compound	space group	theory	result
Ru3O4	P21/c	r2SCAN	unit cell volume (Z = 10) 763.0 Å³
In4P3Sb	I-42m	PBEsol	conventional cell volume (16 atoms) 439.4 Å³; volume per atom 27.46 Å³
BaTiO2Te	I4mm	MACE-MPA-0 (machine-learned potential)	unit cell volume 191.2 Å³; number of atoms in the cell 10; volume per atom 19.12 Å³
BiSc2WO8	Cmmm	r2SCAN	unit cell volume 300.5 Å³; number of formula units Z 2
C4H12ORe	C2/c	r2SCAN+rVV10	conventional cell volume (72 atoms) 618.5 Å³; volume per atom 8.590 Å³
AgInSn	R3m	PBE	cell volume V (hexagonal axes) 217.5 Å³; number of formula units Z 3
BaP2O6	P-31m	r2SCAN+D4	volume of the conventional unit cell (9 atoms) 105.2 Å³
Ti3Ru2Ga3	P-62m	PBEsol	unit cell volume (8 atoms) 122.0 Å³; volume per atom 15.25 Å³